Calculated properties

C7H7NO2Te4 (P21/c, monoclinic)
functional: r2SCAN+D3(BJ)
mean distance from the Te site to its 2 nearest neighbours: 2.096 Å

Ba2Pt2Cu (Immm, orthorhombic)
functional: DFT-r2SCAN
quadrupole coupling size (Cu): 35.1 MHz
highest NQR line (Cu): 20.2 MHz

La2CrSbO7 (Imma, orthorhombic)
functional: r2SCAN+U
highest phonon frequency: 726 cm-1
mean phonon frequency: 339 cm-1
Debye temperature of the mean phonon frequency: 651 K
widest phonon gap: 0 cm-1
zero point energy: 63.1 meV/atom
isochoric specific heat at 298 K: 0.382 J/(g K)

CaYPd4In2 (10-10) (P-6m2, hexagonal), a half layer of In termination above YPd2
functional: DFT-r2SCAN
work function: 3.87 eV

Ti3MnS6 (R-3, rhombohedral)
functional: DFT-HSE06
density of states within about 0.2 eV of the Fermi level: 0.205 states/eV per atom
spin polarisation near the Fermi level: -65.71 %
largest spin moment on one atom: 4.016 μB

Ba2Pd6AgGe (C2/m)
functional: DFT-r2SCAN
mean Bader charge (Ba): 1.32 e
mean Bader charge (Pd): -0.45 e
mean Bader charge (Ag): -0.24 e
mean Bader charge (Ge): 0.31 e

lithium azide (LiN3) (C2/m, monoclinic), (010) surface, 8.2 Å film
functional: DFT-HSE06
surface ionization energy: 6.58 eV

LaRhSb2, (100)-oriented slab, about 13 Å thick (on the ordered crystal's own axes), with Lu for the outermost La
functional: N12
theoretical band gap: 0.00 eV

LiNbO3-type ZnTiO3 (R3c), Al on Zn's site
functional: r2SCAN with HSE06 band edges
remark: further charges may be stable
transition level above valence band (+1/0): 3.81 eV
transition level below conduction band (+1/0): 0.76 eV

CdInGaGeN4 (I-4, tetragonal), -2% uniaxial strain along [100]
functional: LAK
mean electron mass: 0.14 electron masses

Na4UO5 (I4/m, tetragonal), neutral vacant Na site, 40-atom cell
functional: DFT-PBEsol
remark: doubtful: the moment doesn't fit the electron count, so bands are partly filled on this k-mesh
theoretical widest gap near the Fermi level: 2.136 eV
theoretical gap between filled and empty levels: 0.000 eV

Li2NbO3 (Immm, orthorhombic)
functional: DFT-r2SCAN
unscreened plasma energy of free electrons: 3.83 eV
least unscreened plasma energy over polarisations: 1.00 eV
lowest plasmon: 2.59 eV
width of clear window above plasmon: 1.98 eV
sunlight absorbed by an opaque piece: 57 %
daylight through a 10 nm film: 98 %

K2YNb5O15 (Cmmm, orthorhombic)
functional: DFT-r2SCAN
electron density of states mass: 1.3 m_e
effective density of conduction states at 300 K: 3.6e+19 per cm³
distance to the next conduction band: 0.33 eV
hole mass: 2.6 m_e
hole density of states mass: 5.5 m_e
effective density of valence states at 300 K: 3.3e+20 per cm³

Sr2Ta2O7 (C2/m, monoclinic)
functional: DFT-r2SCAN
remark: without LO-TO splitting
top optical phonon: 889 cm⁻¹

NaHF2 (R-3m, rhombohedral), at 300 K
functional: DFT-r2SCAN
median speed (heat carriers): 2.7 km/s

WTiS2Se2 (P3m1, trigonal)
functional: GFN1-xTB (tight binding)
remark: doubtful: it relaxed to a cell whose proportions differ from the given one's by over 8%
volume: 17.5 Å³ per atom

SrCaCuGeSi2 (Fmmm, orthorhombic)
functional: DFT-r2SCAN
interband ε2 (3 eV): 13
interband ε2 (5 eV): 6.7

Ba2InO3F (P4/nmm, tetragonal), vacant Ba site, site 2c at 0.25 0.25 0.38
functional: DD-RSH-CAM
remark: further charges may be stable
transition level above valence band (+2/-1): 0.89 eV
transition level below conduction band (+2/-1): 4.21 eV
transition level above valence band (-1/-2): 1.48 eV
transition level below conduction band (-1/-2): 3.62 eV

Li3NbO4 (I4/mmm)
functional: optB88-vdW
remark: without LO-TO splitting
top optical phonon: 674 cm⁻¹

Pd(BF4)F (P4/n), at 300 K
functional: DFT-r2SCAN
frequency below which heat is carried in 100 nm grains (50%): 59 cm-1
frequency below which heat is carried in 100 nm grains (90%): 198 cm-1

Cd4ZnS3Se2 (Imm2)
functional: Stillinger-Weber (force field)
remark: without LO-TO splitting
top optical phonon: 424 cm⁻¹

I-42d SiO2(100) on F-43m TiNiSn(110)
functional: r2SCAN+rVV10
shortest distance across: 1.85 Å

a-Nb2O5, interstitial Na, mean over sites
functional: DFT-r2SCAN
remark: the same calculation in HSE06 failed its lab check; a learned potential made the glass
transition level above valence band (+1/0): 3.11 eV

Rh4PtAl5 (P4/mmm)
functional: DFT-r2SCAN
remark: metallic, and in good metals electrons carry most of the heat
bulk over shear modulus: 3.44
longitudinal sound speed: 5.69 km/s
transverse sound speed: 2.60 km/s
mean sound speed: 2.93 km/s
Debye temperature: 367 K
minimum lattice thermal conductivity: 1.1 W/(m K)

Mg2In2S3Te2 (P-3m1, trigonal)
functional: r2SCAN+D3(BJ)
hole mass (harmonic mean over directions): 0.299 m_e

C10H8N2S (P-1, triclinic)
functional: DFT (LDA)
mean electron mass: 2.70 electron masses

Al4TiO8 (C2/m, monoclinic)
functional: DFT-r2SCAN
lattice thermal conductivity in its best direction at 300 K by the Boltzmann equation in r2SCAN: 30.79 W/(m K)

SnO2 (Pbca, orthorhombic)
functional: DFT-r2SCAN
lowest optical phonon at the zone centre (negative if imaginary): 90.99 cm⁻¹
mean electronic relative permittivity: 4.023
long-wavelength refractive index (mean over directions): 2.006
observed: SnO2 (P42/mnm): refractive index 2 (mean index); SnO2 (rutile, P42/mnm): electronic permittivity 4

beta-GaS, valence-band holes
functional: HSE06 with spin–orbit coupling
Seebeck coefficient at 900 K (doping 1e+18 per cm³): 618 μV/K
Seebeck coefficient at 900 K (doping 1e+19 per cm³): 420 μV/K
Seebeck coefficient at 900 K (doping 1e+20 per cm³): 224 μV/K

Fe4NiRh5 (P4/mmm, tetragonal)
functional: DFT-r2SCAN
states at the Fermi level per eV per atom of its element (Fe 3d): 0.55
states at the Fermi level per eV per atom of its element (Ni 3d): 0.92
states at the Fermi level per eV per atom of its element (Rh 4d): 0.24

Al4BSb5 (I-4m2, tetragonal)
functional: DFT-HSE06
density: 4.488 g/cm³
mean distance to the nearest neighbour: 2.576 Å
lattice constant a: 4.207 Å
lattice constant c: 30.42 Å
mean distance from the Sb site to its 4 nearest neighbours: 2.599 Å

cristobalite-type GeO2 (P41212, tetragonal)
functional: HSE06+BSE
binding energy of the lowest direct exciton: 0.905 eV
refractive index at 589 nm with excitons: 1.787
observed: GeO2 (amorphous): refractive index 1.607 (at 589 nm)